DFT results

| formula | symmetry | theory | result |
|---|---|---|---|
| MoAu4 | I4/mmm, no. 139 | PET-MAD-S 1.6 (machine-learned potential) | cell volume 173.1 Å³; number of atoms in the cell 10 |
| CaSnSe2 | P4/mmm, no. 123 | MS2 | unit-cell volume 105.7 Å³; number of formula units Z 1; volume per atom 26.43 Å³ |
| BaRh2Sb2 | P4/nmm, no. 129 | r2SCAN | unit cell volume 232.3 Å³; number of formula units Z 2 |
| IrO(AsO4) | P-1, no. 2 | r²SCAN+rVV10 | unit cell volume (Z = 2) 189.1 Å³ |
| LuRhF6 | Fm-3m, no. 225 | r2SCAN | unit cell volume 547.2 Å³; number of atoms in the cell 32 |
| Cu2VSeS3 | Cm, no. 8 | r²SCAN+D3(BJ) | unit cell volume (14 atoms) 291.5 Å³ |
| SrMn2Co2Al2Ge2 | P4mm, no. 99 | revTPSS | cell volume V 133.8 Å³; number of formula units Z 1 |
| Ca3SnF2 | Cmcm | r²SCAN+D3(BJ) | conventional cell volume (24 atoms) 538.9 Å³ |
| Sr2Ir2ZnCd3 | Pm, no. 6 | PBEsol | cell volume 190.9 Å³; number of atoms in the cell 8 |
| C6H4Te4 | P21/c, no. 14 | HSE06+D3 | volume of the unit cell 1063 Å³; number of formula units Z 4 |
| Fe3GaGe2 | Cmmm, no. 65 | PBEsol | unit-cell volume 166.7 Å³; number of formula units Z 2 |
| HfZr2N4 | Cmcm, no. 63 | HSE06 | conventional cell volume (Z = 4) 337.1 Å³; volume per atom 12.04 Å³ |
| 3C-SiC | - | WC | volume of the conventional unit cell 83.05 Å³; number of formula units Z 4 |
| ZrNiCuAl | P-6m2, no. 187 | optB88-vdW | unit cell volume 120.9 Å³; number of formula units Z 2 |
| TlCu6VO8 | Imm2, no. 44 | PBE+U | unit cell volume 409.9 Å³; number of formula units Z 2 |
| Rb3TaO8 | I-42m, no. 121 | PBEsol | volume of the conventional unit cell (Z = 2) 397.2 Å³ |